Calculated properties

Task: estimate the r²SCAN result for CaMgGa6 [Pmm2].
Answer: ε2^inter(0.5 eV) 60, ε2^inter(0.75 eV) 59, ε2^inter(1 eV) 61, ε2^inter(1.25 eV) 47, ε2^inter(1.5 eV) 37 and ε2^inter(2 eV) 30

Q: What does r²SCAN give for τ-Co21Al2B6?
A: The net magnetic moment μ is 0.90 μ_B/atom.

Q: What does r²SCAN give for tetragonal SrNi4As3 [#123]?
A: The formation energy from the elements is -0.52 eV atom⁻¹.

Q: What does r²SCAN give for tetragonal BaVNiP2 [#119] (+1.6% equibiaxial strain in (110)) (remark: without LO-TO splitting)?
A: The top zone-centre optical mode is 403 cm^-1.

Q: What does N12 give for tetragonal Ni5CuSi4 [#123]?
A: The DOS near EF (about ±0.2 eV) is 0.371 states/eV per atom.

Q: What does HSE06+SOC give for valence-band holes in tetragonal CdBeSe2 [#122]?
A: The S (900 K, doping 1e+18 cm⁻³) is 678 μV K⁻¹, the S (900 K, doping 1e+19 cm⁻³) is 480 μV K⁻¹, the S (900 K, doping 1e+20 cm⁻³) is 288 μV K⁻¹ and the S (900 K, doping 1e+21 cm⁻³) is 128 μV K⁻¹.

Task: estimate the LDA result for rhombohedral Ti7Cr6 [#166].
Answer: calculated energy gap 0.00 eV

Q: What does HSE06 give for Zr on W's site in amorphous WO3 (mean over sites) (remark: this method missed its lab check; a learned potential made the glass; only 3 of 6 sites gave a value)?
A: The vertical transition level (-2 → -1) relative to the valence band maximum is 0.35 eV and the unrelaxed charge transition level, energy below E_CBM, -2 → -1 in the -2 geometry is 3.45 eV.

Task: estimate the r²SCAN result for tetragonal CuAlGeSe4 [#82] (remark: signs depend on the cell's orientation).
Answer: piezoelectric modulus d14 1.3 pC/N, piezoelectric modulus d15 1.4 pC/N, piezoelectric modulus d31 0.5 pC/N and piezoelectric modulus d36 2.3 pC/N

Task: estimate the HSEsol result for orthorhombic sodium metasilicate (Na2SiO3) [#36].
Answer: formation energy from the elements -2.48 eV atom⁻¹
As measured, Na2SiO3 (Cmc21) has a formation enthalpy of -363 kcal/mol, or -2.62 eV/atom (298 K).

Q: What does HSE06 give for half-Heusler TmAuSn?
A: The intrinsic Seebeck coefficient at 300 K with DOS scattering is 84 μV K⁻¹, the intrinsic Seebeck coefficient at 600 K with DOS scattering is 44 μV K⁻¹ and the intrinsic Seebeck coefficient at 900 K with DOS scattering is 32 μV K⁻¹.

Q: What does r²SCAN give for cubic NbPt3 [#221] (uniaxially strained by +1.5% along [001], zero transverse strain)?
A: The DOS near EF (about ±0.2 eV) is 1.310 states/eV per atom, the average band velocity magnitude at EF is 2.565 10⁵ m/s, the strain energy per atom is 3.859 meV per atom and the uniaxial tensile stress (negative in compression) is 5.181 GPa.